When Sr4Cu2O7 in C2/m is calculated with r2SCAN+U (remark: the magnetic order is undecided), the magnetic moment per formula unit is 0.49 μB. When ZnCs2SiS4 in C2, no. 5 is calculated with r2SCAN+rVV10, the magnetic moment per formula unit is 0.00 μB. When Ni4FeLa in P-6m2, no. 187 is calculated with GGA-PBEsol, the magnetic moment per formula unit is 3.80 μB. When TiIrCoPt in F-43m is calculated with r²SCAN (remark: another spin order may be lower), the magnetic moment per formula unit is 1.78 μB. We ran r²SCAN on SnGaNi14 in P4/mmm, no. 123 (remark: the magnetic order is undecided) and found that its magnetic moment per formula unit is 8.11 μB. When CoIr2Sc in C2/m, no. 12 is calculated with BEEF-vdW (remark: another spin order may be lower), the magnetic moment per formula unit is 0.77 μB. When La2SbI2 in P-3m1, no. 164 is calculated with vdW-DF3-opt2, the magnetic moment per formula unit is 0.00 μB. We ran GGA-PBE on KVF3 (potassium vanadium trifluoride) in P63/mmc, no. 194 and found that its magnetic moment per formula unit is 0.00 μB. When MnGe2SSe2 in Imm2, no. 44 is calculated with r²SCAN (remark: another spin order may be lower), the magnetic moment per formula unit is 5.00 μB. When Cd2ScSbO6 in R-3 is calculated with HSE06, the magnetic moment per formula unit is 0.00 μB. We ran r²SCAN on Ti3ZnO in Cmcm and found that its magnetic moment per formula unit is 0.00 μB. When NiTa2O6 (nickel tantalate) in P42/mnm, no. 136 is calculated with r2SCAN0 (remark: in its own antiferromagnetic order), the magnetic moment per formula unit is 0.00 μB. We ran r²SCAN on NiPtFe in P3m1, no. 156 (remark: another spin order may be lower) and found that its magnetic moment per formula unit is 3.96 μB. We ran MVS on IrRuSr8O12 in R-3, no. 148 (remark: another spin order may be lower) and found that its magnetic moment per formula unit is 3.00 μB. We ran r²SCAN on post-perovskite calcium tin oxide and found that its magnetic moment per formula unit is 0.00 μB. We ran PBE+U on BaGd2Te4 in Pnma and found that its magnetic moment per formula unit is 0.00 μB. When AlAgGeS4 in P1, no. 1 is calculated with HSE06, the magnetic moment per formula unit is 0.00 μB. When CaCu5-type Co5La is calculated with LDA, the magnetic moment per formula unit is 6.68 μB. When Cu3Ru in Fm-3m, no. 225 is calculated with GGA-PBE (remark: another spin order may be lower), the magnetic moment per formula unit is 1.39 μB. We ran HSE06 on TaAu2LiO4 in C2/c, no. 15 and found that its magnetic moment per formula unit is 0.00 μB. We ran r²SCAN on Zn2Si2As3P in C2, no. 5 and found that its magnetic moment per formula unit is 0.00 μB. When AlGaTe2Se in Cc, no. 9 is calculated with HSE06, the magnetic moment per formula unit is 0.00 μB. When NaLiGd2F8 in Cmcm is calculated with r²SCAN, the magnetic moment per formula unit is 0.00 μB. When Rb2HgGeTe4 in I-42m is calculated with r2SCAN+rVV10, the magnetic moment per formula unit is 0.00 μB. We ran r²SCAN on LiBa2PuO6 in Fm-3m and found that its magnetic moment per formula unit is 0.00 μB. We ran r2SCAN+rVV10 on FeCaSrBaO6 in F-43m, no. 216 and found that its magnetic moment per formula unit is 4.0 μB. When CdI2 (cadmium(II) iodide) in P42/nmc, no. 137 is calculated with r2SCAN+D4, the magnetic moment per formula unit is 0.00 μB. When Ti3CdO7 in Cc, no. 9 is calculated with HSE06, the magnetic moment per formula unit is 0.00 μB. We ran r2SCANh on HfBaN2 in P4/nmm, no. 129 and found that its magnetic moment per formula unit is 0.00 μB. When L10 FePd in P4/mmm, no. 123 is calculated with r²SCAN, the magnetic moment per formula unit is 3.44 μB. When Cs2HgS2 in C2/m is calculated with r2SCAN+rVV10, the magnetic moment per formula unit is 0.00 μB. We ran GGA-PBEsol on Ag3CrTe4 in P-43m, no. 215 (remark: another spin order may be lower) and found that its magnetic moment per formula unit is 1.14 μB.